DFT results

We ran r²SCAN on cubic GaNSc₃ in Pm-3m and found that its density of states within about 0.4 eV of the Fermi level is 0.427 states/eV per atom.